Calculated properties

With r2SCAN+rVV10, we obtain for RhCo5Se12 (C2/m, No. 12) an energy above the convex hull of 80 meV atom⁻¹, an atomization energy per atom of 3.82 eV atom⁻¹, a DOS(E_F) of 0.53 per eV per atom, a band value of the electronic specific heat coefficient of 22.5 mJ/(mol K²) and a density of 6.71 g cm⁻³.
Calculations on Ag2ZrMg (Fm-3m, No. 225) with r2SCAN meta-GGA yield an energy above the convex hull of 37 meV atom⁻¹, an atomization energy per atom of 3.42 eV atom⁻¹, a DOS(E_F) of 0.41 per eV per atom, a band value of the electronic specific heat coefficient of 3.88 mJ/(mol K²) and a density of 7.26 g cm⁻³.
With PBEsol+DMFT, we obtain for CuCN2 (P6_3/mmc, No. 194) a Sommerfeld coefficient of 4.472 mJ/(mol K²).
Calculations on YZr2B6 (P6/mmm) with r2SCAN meta-GGA yield an energy above the convex hull of 18 meV atom⁻¹, an atomization energy per atom of 6.75 eV atom⁻¹, a DOS(E_F) of 0.17 per eV per atom, a band value of the electronic specific heat coefficient of 3.60 mJ/(mol K²) and a density of 5.72 g cm⁻³.
Calculations on C4H8CuF2N2O2 (P21/c) with r2SCAN+rVV10 yield an entropy of lattice vibrations at 50 K of 27 J/(mol K), an entropy of lattice vibrations at 100 K of 78 J/(mol K), an entropy of lattice vibrations at 200 K of 167 J/(mol K), an entropy of lattice vibrations at 298 K of 241 J/(mol K), an entropy of lattice vibrations at 600 K of 424 J/(mol K) and an entropy of lattice vibrations at 1000 K of 600 J/(mol K).
Calculations on Cu3Ca2Si (P6_3/mmc, No. 194) with r2SCAN meta-GGA yield an energy above the convex hull of 41 meV atom⁻¹, an atomization energy per atom of 3.68 eV atom⁻¹, a DOS(E_F) of 0.42 per eV per atom, a band value of the electronic specific heat coefficient of 5.94 mJ/(mol K²) and a density of 4.87 g cm⁻³.
With r2SCAN meta-GGA, we obtain for RhMgSi (P4/nmm, No. 129) an energy above the convex hull of 79 meV atom⁻¹, an atomization energy per atom of 4.61 eV atom⁻¹, a DOS(E_F) of 0.41 per eV per atom, a band value of the electronic specific heat coefficient of 2.88 mJ/(mol K²) and a density of 5.28 g cm⁻³.
Calculations on HgAg2SiTe2Se2 (C2, No. 5) with r2SCAN+rVV10 yield an isochoric molar heat capacity at 50 K of 98.4 J/(mol K), an isochoric molar heat capacity at 100 K of 148.0 J/(mol K), an isochoric molar heat capacity at 200 K of 180.0 J/(mol K), an isochoric molar heat capacity at 298 K of 189.6 J/(mol K), an isochoric molar heat capacity at 600 K of 196.8 J/(mol K) and an isochoric molar heat capacity at 1000 K of 198.4 J/(mol K).
Calculations on orthorhombic CaCl2 (Pnnm, No. 58) with r2SCAN+rVV10 yield an isochoric molar heat capacity at 50 K of 24.9 J/(mol K), an isochoric molar heat capacity at 100 K of 48.6 J/(mol K), an isochoric molar heat capacity at 200 K of 65.7 J/(mol K), an isochoric molar heat capacity at 298 K of 70.5 J/(mol K), an isochoric molar heat capacity at 600 K of 73.8 J/(mol K) and an isochoric molar heat capacity at 1000 K of 74.4 J/(mol K). When it is measured, the heat capacity is 72.858 J/(mol K) (298.15 K).
With r2SCAN+U, we obtain for BaLa3Ti4O12 (P1) an isochoric molar heat capacity at 50 K of 68 J/(mol K), an isochoric molar heat capacity at 100 K of 176 J/(mol K), an isochoric molar heat capacity at 200 K of 330 J/(mol K), an isochoric molar heat capacity at 298 K of 404 J/(mol K), an isochoric molar heat capacity at 600 K of 470 J/(mol K) and an isochoric molar heat capacity at 1000 K of 488 J/(mol K).
Calculations on CdTe (under 1 GPa pressure) with DFT (PBEsol) yield a Grüneisen γ(300 K) of 0.345, a C_P(T = 300 K) of 48.66 J/(mol K) and an entropy at 298.15 K of 94.56 J/(mol K). Experimentally, CdTe (F-43m) at ambient pressure has a Grüneisen parameter of -0.85 (limit T to 0 K, from thermal data). Experimentally, CdTe (cubic, F-43m) at ambient pressure has a heat capacity of 49.2 J/(mol K) (300 K) and a standard entropy of 95.2 J/(mol K) (298 K).
With PBEsol+DMFT, we obtain for CoIr2Ge4 (C2/m, No. 12) a Sommerfeld coefficient of 8.687 mJ/(mol K²).
Calculations on V3AlO6F2 (Pmma, No. 51) with harmonic phonons (r2SCAN+U, with PBEsol+U's Born charges) yield a r2SCAN+U top-to-bottom frequency ratio of the first phonon gap (1 if gapless) of 1, an E_ZPE (r²SCAN+U) of 75.5 meV atom⁻¹, a vibrational contribution to the entropy at T = 298 K from r2SCAN with a Hubbard U correction of 179 J/(mol K) and a harmonic lattice specific heat at T = 298 K at the r²SCAN+U level of 216 J/(mol K).
Calculations on FeDySi (P4/nmm, No. 129) with PBEsol+DMFT yield a Sommerfeld coefficient of 8.925 mJ/(mol K²).
Calculations on Sc3PtCu2In3 (P-62m) with r2SCAN meta-GGA yield an energy above the convex hull of 60 meV atom⁻¹, an atomization energy per atom of 4.24 eV atom⁻¹, a DOS(E_F) of 0.51 per eV per atom, a band value of the electronic specific heat coefficient of 10.71 mJ/(mol K²), a density of 7.78 g cm⁻³ and an E_form (SOC) of -0.595 eV atom⁻¹.
With r2SCAN meta-GGA, we obtain for MgBa3Si2 (Ibam, No. 72) an entropy of lattice vibrations at 50 K of 44.4 J/(mol K), an entropy of lattice vibrations at 100 K of 105.6 J/(mol K), an entropy of lattice vibrations at 200 K of 192.6 J/(mol K), an entropy of lattice vibrations at 298 K of 248.4 J/(mol K), an entropy of lattice vibrations at 600 K of 351.0 J/(mol K) and an entropy of lattice vibrations at 1000 K of 426.6 J/(mol K).
With r2SCAN meta-GGA, we obtain for Au7GeBi2 (P-4m2, No. 115) an energy above the convex hull of 105 meV atom⁻¹, an atomization energy per atom of 3.14 eV atom⁻¹, a DOS(E_F) of 0.39 per eV per atom, a band value of the electronic specific heat coefficient of 9.1 mJ/(mol K²), a density of 14.78 g cm⁻³ and an E_form (SOC) of 0.113 eV atom⁻¹.
With r2SCAN meta-GGA, we obtain for BiTi3Te (P2_1/m, No. 11) an energy above the convex hull of 35 meV atom⁻¹, an atomization energy per atom of 4.18 eV atom⁻¹, a DOS(E_F) of 0.58 per eV per atom, a band value of the electronic specific heat coefficient of 6.80 mJ/(mol K²), a density of 7.34 g cm⁻³ and an E_form (SOC) of -0.437 eV atom⁻¹.
Calculations on MoLaN3 (Pna2_1, No. 33) with r2SCAN, harmonic yield a high-to-low edge ratio of the lowest-lying vibrational band gap at the r2SCAN level (1 if no gap opens) of 1.09, a ZPVE (r²SCAN) of 66.3 meV atom⁻¹ and an entropy of lattice vibrations at 298 K at the r2SCAN level of 106.0 J/(mol K).
With r2SCAN+rVV10, we obtain for GaAgTe2 (R3m, No. 160) an energy above the convex hull of 106 meV atom⁻¹, an atomization energy per atom of 3.00 eV atom⁻¹, a DOS(E_F) of 0.18 per eV per atom, a band value of the electronic specific heat coefficient of 1.72 mJ/(mol K²), a density of 5.85 g cm⁻³ and an E_form (SOC) of -0.192 eV atom⁻¹. Experimentally, GaAgTe2 (I-42d) has a cohesive energy of 2.81 eV per atom (heat of atomization) and a formation enthalpy of -119.6 kJ/mol, or -0.3099 eV/atom (298 K, EMF). Experimentally, GaAgTe2 (chalcopyrite, I-42d) has a density of 6.05 g/cm³ (X-ray).
Calculations on MoSi (Pnma, No. 62) with r2SCAN meta-GGA yield an energy above the convex hull of 86 meV atom⁻¹, an atomization energy per atom of 5.49 eV atom⁻¹, a DOS(E_F) of 0.11 per eV per atom, a band value of the electronic specific heat coefficient of 0.50 mJ/(mol K²) and a density of 7.36 g cm⁻³.
With PBEsol+DMFT, we obtain for Co3Tl2O8 (C2/m) a Sommerfeld coefficient of 43.67 mJ/(mol K²).
Calculations on NiLiK2Br6 (R-3m, No. 166) with r2SCAN+U+rVV10 yield an energy above the convex hull of 85 meV atom⁻¹, a DOS(E_F) of 0.28 per eV per atom, a band value of the electronic specific heat coefficient of 6.5 mJ/(mol K²) and a density of 3.80 g cm⁻³.
With r2SCAN meta-GGA, we obtain for Mn3Co (Immm) an energy above the convex hull of 46 meV atom⁻¹, an atomization energy per atom of 3.73 eV atom⁻¹, a DOS(E_F) of 0.49 per eV per atom, a band value of the electronic specific heat coefficient of 4.60 mJ/(mol K²) and a density of 7.18 g cm⁻³.
Calculations on VNb2B6 (P6/mmm, No. 191) with r2SCAN meta-GGA yield an energy above the convex hull of 14 meV atom⁻¹, an atomization energy per atom of 6.83 eV atom⁻¹, a DOS(E_F) of 0.35 per eV per atom, a band value of the electronic specific heat coefficient of 7.47 mJ/(mol K²) and a density of 6.36 g cm⁻³.
With DFT (PBEsol), we obtain for CdSO4 (Cmcm, No. 63) a lowest optical phonon frequency at Γ (imaginary shown as negative) of 43.24 1/cm, an average linear thermal expansion coefficient at room temperature of 6.840 ppm/°C, a Grüneisen γ(300 K) of 0.540, a C_P(T = 300 K) of 102.54 J/(mol K) and an entropy at 298.15 K of 125.22 J/(mol K). In experiments on CdSO4 (orthorhombic, Pmn21), the standard entropy is 123 J/(mol K) (298 K). In experiments on CdSO4 (α), the heat capacity is 99.6 J/(mol K) (298 K).
Calculations on PdFeNi2O6 (R3, No. 146) with r2SCAN meta-GGA yield an energy above the convex hull of 40 meV atom⁻¹, an atomization energy per atom of 4.56 eV atom⁻¹, a DOS(E_F) of 0.57 per eV per atom, a band value of the electronic specific heat coefficient of 13.5 mJ/(mol K²) and a density of 6.34 g cm⁻³.
With r2SCAN meta-GGA, we obtain for Mg2RhGe (R3m) an energy above the convex hull of 84 meV atom⁻¹, an atomization energy per atom of 3.62 eV atom⁻¹, a DOS(E_F) of 0.26 per eV per atom, a band value of the electronic specific heat coefficient of 2.44 mJ/(mol K²) and a density of 5.25 g cm⁻³.
With r2SCAN meta-GGA, we obtain for AuPdRh2Ba6 (R3, No. 146) an energy above the convex hull of 61 meV atom⁻¹, an atomization energy per atom of 3.41 eV atom⁻¹, a DOS(E_F) of 0.66 per eV per atom, a band value of the electronic specific heat coefficient of 15.5 mJ/(mol K²), a density of 5.69 g cm⁻³ and an E_form (SOC) of -0.344 eV atom⁻¹.
With r2SCAN meta-GGA, we obtain for Mn2CrSbN (P4/mmm, No. 123) an energy above the convex hull of 86 meV atom⁻¹, an atomization energy per atom of 3.82 eV atom⁻¹, a DOS(E_F) of 0.31 per eV per atom, a band value of the electronic specific heat coefficient of 3.70 mJ/(mol K²), a density of 6.81 g cm⁻³ and an E_form (SOC) of -0.359 eV atom⁻¹.
Calculations on AlZnCuPt (F-43m, No. 216) with r2SCAN meta-GGA yield an energy above the convex hull of 55 meV atom⁻¹, an atomization energy per atom of 4.21 eV atom⁻¹, a DOS(E_F) of 0.26 per eV per atom, a band value of the electronic specific heat coefficient of 2.48 mJ/(mol K²), a density of 10.74 g cm⁻³ and an E_form (SOC) of -0.542 eV atom⁻¹.
Calculations on GaCo2W (P4/mmm, No. 123) with PBEsol+DMFT yield a Sommerfeld coefficient of 6.348 mJ/(mol K²).